compound	space group	theory	result	expt.
TaS2H	R3m	rVV10	second-order elastic constant C13 12.20 GPa; second-order elastic constant C33 51.82 GPa; second-order elastic constant C44 12.06 GPa; Poisson's ratio (Hill) 0.257	-
Zr3Pt4As4	I-42m	DFT-r2SCAN	second-order elastic constant C13 103.4 GPa; second-order elastic constant C33 166.7 GPa; second-order elastic constant C44 52.60 GPa; Poisson's ratio (Hill) 0.344; longitudinal sound speed in the polycrystalline material 4.313 km s⁻¹; transverse elastic wave velocity in the polycrystal 2.104 km s⁻¹	-
WC-type molybdenum monocarbide	-	DFT-r2SCAN	second-order elastic constant C13 165.7 GPa; second-order elastic constant C33 889.2 GPa; second-order elastic constant C44 262.0 GPa; Poisson's ratio (Hill) 0.220; longitudinal sound speed in the polycrystalline material 8.973 km s⁻¹; transverse elastic wave velocity in the polycrystal 5.374 km s⁻¹	MoC (phase not stated): Poisson's ratio 0.2038 (298 K, sample density 7.60 g/cm3, not fully dense)
Sr2BaAl	P4mm	DFT-HSE06	second-order elastic constant C13 10.76 GPa; second-order elastic constant C33 21.63 GPa; second-order elastic constant C44 12.80 GPa; Poisson's ratio (Hill) 0.211; longitudinal sound speed in the polycrystalline material 3.151 km s⁻¹; transverse elastic wave velocity in the polycrystal 1.907 km s⁻¹	-